DFT results

According to DFT-r2SCAN, Hf2Zr2Ti3 (C2/m) has an interband ε2 (0.5 eV) of 88, an interband ε2 (0.75 eV) of 55, an interband ε2 (1 eV) of 41, an interband ε2 (1.25 eV) of 40, an interband ε2 (1.5 eV) of 35 and an interband ε2 (2 eV) of 24.